Calculated properties

formula	symmetry	system	functional	remark	formation energy with the Fermi level at midgap [eV]
Ti2RhIrAs2	Pm, #6	V_Ir defect, Wyckoff site 1b, x = 0.69, y = 0.5, z = 0.56, growth conditions minimizing the defect formation energy	r²SCAN with HSE06 band edges	-	1.60
beta-NaFeO2-type MgSiN2	-	V_Mg defect, in the growth environment that most promotes this defect	r²SCAN with HSE06 band edges	further charges may be stable	2.56
CaGa2Se4	Fddd, #70	Ga_i defect, in the growth environment that most promotes this defect	r²SCAN with HSE06 band edges	further charges may be stable	1.52
Aurivillius-phase SrBi2Ta2O9	Cmc21, #36	Pb_Bi defect, in the growth environment that most promotes this defect	r²SCAN with HSE06 band edges	further charges may be stable	0.38
Y2Si2O7	P21/m	Zr on Y's site, in the growth that favours it most	r²SCAN with HSE06 band edges	further charges may be stable	0.06
orthorhombic PdS2	-	V_Pd defect, in the growth environment that most promotes this defect	r²SCAN+rVV10 with HSE06 band edges	further charges may be stable	0.87
orthorhombic SiS2	Ibam	P on Si's site, in the growth that favours it most	r²SCAN+rVV10 with HSE06 band edges	-	1.14
thortveitite-type In2Si2O7	-	O_i defect, in the growth environment that most promotes this defect	r²SCAN with HSE06 band edges	-	3.25
GaAlN2	Pmc21, #26	V_N defect, Wyckoff site 2b, x = 0.5, y = 0.34, z = 0.87, growth conditions minimizing the defect formation energy	r²SCAN with HSE06 band edges	further charges may be stable	2.33
SrCa2O3	P-3m1	Ca on Sr's site, in the growth that favours it most	r²SCAN with HSE06 band edges	-	-0.03
CuScSb2S5	Cmc21, #36	Sn_Sb defect, 4a site at x = 0, y = 0.35, z = 0.78, growth conditions giving the lowest defect formation energy	r²SCAN+rVV10 with HSE06 band edges	-	0.28
Na4Pt3TiO8	C2/m, #12	V_Na defect, 4f site at (0.25, 0.25, 0.5), at the chemical potential limit giving the lowest defect formation energy	r²SCAN with HSE06 band edges	further charges may be stable	0.41
Ca4As3	Pbam, #55	Ge_As defect, 4f site at (0, 0.5, 0.12), at the chemical potential limit giving the lowest defect formation energy	r²SCAN+rVV10 with HSE06 band edges	further charges may be stable	0.02
LaBiCu2O2S2	P4mm	O vacancy, in the growth that favours it most	r²SCAN with HSE06 band edges	further charges may be stable	1.66
AgZnInTe3	Cm, #8	V_Te defect, 2a site at x = 0.49, y = 0, z = 0.25, growth conditions giving the lowest defect formation energy	r²SCAN+rVV10 with HSE06 band edges	further charges may be stable	1.96
BaW2TeO9	P21, #4	V_O defect, 2a site at x = 0.21, y = 0.68, z = 0.06, growth conditions giving the lowest defect formation energy	r²SCAN with HSE06 band edges	further charges may be stable	0.35
K8At5Br3	R-3m, #166	At_Br defect, in the growth environment that most promotes this defect	r²SCAN+rVV10 with HSE06 band edges	-	-0.01
titanite (CaTiSiO5)	C2/c, #15	Fe_Ti defect, in the growth environment that most promotes this defect	r²SCAN with HSE06 band edges	further charges may be stable	0.69
aragonite-type PbCO3	-	Tl_Pb defect, in the growth environment that most promotes this defect	r²SCAN with HSE06 band edges	further charges may be stable	-0.15
C4H12CaO10	P-1, #2	Cl_O defect, 2i site, fractional coordinates 0.3, 0.14, 0.4, in equilibrium with the competing phases the host would decompose into	r²SCAN+rVV10 with HSE06 band edges	-	1.67
Lu6WO12	R-3, #148	V_O defect, Wyckoff site 18f, x = 0.03, y = 0.22, z = 0.4, optimal growth conditions for forming this defect	r²SCAN with HSE06 band edges	further charges may be stable	0.02
ordered inverse spinel Mg2TiO4	-	Al_Mg defect, 4a site at x = 0, y = 0.25, z = 0, growth conditions giving the lowest defect formation energy	r²SCAN with HSE06 band edges	further charges may be stable	-1.38
Ag2CdGeTeSe3	Cm, #8	N_Te defect, in the growth environment that most promotes this defect	r²SCAN+rVV10 with HSE06 band edges	-	3.03
SrLuCuS3	Cmcm, #63	Sr_Lu defect, in the growth environment that most promotes this defect	r²SCAN with HSE06 band edges	-	0.36
tetragonal SrHfO3	-	Li_Sr defect, in the growth environment that most promotes this defect	r²SCAN with HSE06 band edges	The perfect crystal gains by a distortion that a defect or a carrier set off in another calculation, so it is probably unstable at 0 K, and these numbers are for the undistorted form	0.19
AgZnAlF6	P-31c, #163	Zn_Ag defect, in the growth environment that most promotes this defect	r²SCAN with HSE06 band edges	-	2.17
Mg2SnGeP4	I-4	Sn on Ge's site, in the growth that favours it most	r²SCAN with HSE06 band edges	-	0.03
CaMgP2O7	P-1, #2	Al_Mg defect, in the growth environment that most promotes this defect	r²SCAN with HSE06 band edges	further charges may be stable	0.85
Ag2HgGeS4	Pc, #7	Ge_Hg defect, in the growth environment that most promotes this defect	r²SCAN with HSE06 band edges	further charges may be stable	0.56
AcScF6	R-3, #148	V_F defect, in the growth environment that most promotes this defect	r²SCAN with HSE06 band edges	-	-1.72
hexagonal WSi2	-	B_Si defect, in the growth environment that most promotes this defect	r²SCAN with HSE06 band edges	-	1.01
La2SiO5	C2/c, #15	N_O defect, Wyckoff site 8f, x = 0.12, y = 0.22, z = 0.31, optimal growth conditions for forming this defect	r²SCAN with HSE06 band edges	-	1.27